Calculated properties

Sc$_{6}$SnGe$_{2}$S$_{3}$ (No. 12) | r2SCAN meta-GGA | states at Fermi level with spin-orbit coupling: 0.29 per eV per atom